Compound; Symmetry; Functional; Result
Ca2Pd17; R-3m, No. 166; r²SCAN; "intraband plasma frequency 2.78 eV; r.m.s. Fermi speed 2.09 ×10⁵ m/s; product of resistivity and mean free path 15.2 ×10⁻¹⁶ Ω m²; ħω_p,min 2.67 eV; highest plasma frequency ω_p in any direction 2.84 eV; product of bulk resistivity and mean free path (ρ_0λ) along the optimal axis 15.1 ×10⁻¹⁶ Ω m²"
ZrNi4Al3; R-3m, No. 166; r²SCAN; "intraband plasma frequency 4.53 eV; r.m.s. Fermi speed 4.17 ×10⁵ m/s; product of resistivity and mean free path 11.0 ×10⁻¹⁶ Ω m²; ħω_p,min 4.10 eV; highest plasma frequency ω_p in any direction 4.73 eV; product of bulk resistivity and mean free path (ρ_0λ) along the optimal axis 10.6 ×10⁻¹⁶ Ω m²"
MgRhPdSn; F-43m, No. 216; r²SCAN; "intraband plasma frequency 6.35 eV; r.m.s. Fermi speed 6.80 ×10⁵ m/s; product of resistivity and mean free path 8.83 ×10⁻¹⁶ Ω m²"
La2PtSi2; C2/m, No. 12; r²SCAN; "intraband plasma frequency 1.90 eV; r.m.s. Fermi speed 2.76 ×10⁵ m/s; product of resistivity and mean free path 41.4 ×10⁻¹⁶ Ω m²; ħω_p,min 1.49 eV; highest plasma frequency ω_p in any direction 2.11 eV; product of bulk resistivity and mean free path (ρ_0λ) along the optimal axis 34.6 ×10⁻¹⁶ Ω m²"
PdCu2; I4/mmm; r²SCAN; "intraband plasma frequency 6.70 eV; r.m.s. Fermi speed 9.10 ×10⁵ m/s; product of resistivity and mean free path 10.0 ×10⁻¹⁶ Ω m²; ħω_p,min 6.42 eV; highest plasma frequency ω_p in any direction 7.23 eV; product of bulk resistivity and mean free path (ρ_0λ) along the optimal axis 9.02 ×10⁻¹⁶ Ω m²"
Ba3Zn9Al2; Immm, No. 71; r²SCAN; "intraband plasma frequency 3.10 eV; r.m.s. Fermi speed 4.47 ×10⁵ m/s; product of resistivity and mean free path 25.7 ×10⁻¹⁶ Ω m²; ħω_p,min 2.59 eV; highest plasma frequency ω_p in any direction 3.68 eV; product of bulk resistivity and mean free path (ρ_0λ) along the optimal axis 19.9 ×10⁻¹⁶ Ω m²"
Co2HfNb4Se12; C2/m, No. 12; r²SCAN+rVV10; "intraband plasma frequency 1.59 eV; r.m.s. Fermi speed 3.59 ×10⁵ m/s; product of resistivity and mean free path 75.3 ×10⁻¹⁶ Ω m²; ħω_p,min 0.13 eV; highest plasma frequency ω_p in any direction 2.72 eV; product of bulk resistivity and mean free path (ρ_0λ) along the optimal axis 25.9 ×10⁻¹⁶ Ω m²"
YRhAs; P2_1/m, No. 11; r²SCAN; "intraband plasma frequency 2.46 eV; r.m.s. Fermi speed 2.72 ×10⁵ m/s; product of resistivity and mean free path 23.7 ×10⁻¹⁶ Ω m²; ħω_p,min 1.38 eV; highest plasma frequency ω_p in any direction 3.70 eV; product of bulk resistivity and mean free path (ρ_0λ) along the optimal axis 11.2 ×10⁻¹⁶ Ω m²"